DFT results

[r2SCAN] Mg₂AgGa₉ (space group P4/mmm): interband imaginary permittivity ε″ at 3 eV = 8.4, interband imaginary permittivity ε″ at 5 eV = 2.1
[r2SCAN+rVV10] FrYCdS₃ (space group Cmcm): formation energy per atom = -1.7 eV atom⁻¹
[r2SCAN] ZnMnSnS₄ (space group Imma): largest sphere-integrated spin magnetisation = 4.30 Bohr magnetons, energy difference E_non-AM − EAM between the most stable non-altermagnetic and altermagnetic orders = -7.6 meV per magnetic atom
[r2SCAN with HSE06 band edges] AgCuCdSiS₄ (space group I4̄), vanadium incorporated on the Cu sublattice, in the growth that favours it most: formation energy in the +2 charge state with the Fermi level at the valence band maximum = 0.15 eV, formation energy in the +1 charge state with the Fermi level at the valence band maximum = 0.80 eV, formation energy in the 0 charge state with the Fermi level at the valence band maximum = 2.89 eV, formation energy in the -1 charge state with the Fermi level at the valence band maximum = 5.38 eV, formation energy in the -2 charge state with the Fermi level at the valence band maximum = 8.05 eV